Computed values

formula & space group & system & functional & lowest optical phonon at the zone centre (negative if imaginary) [cm⁻¹] \\
\hline
hexagonal BaTiAs2 & P63/mmc & under biaxial strain of +3.6% in the (0001) plane, other dimensions fixed & r2SCAN meta-GGA & 57.96 \\
trigonal Cs2CaMnBr6 & P-3m1 & - & DFT (PBEsol) & 28.48 \\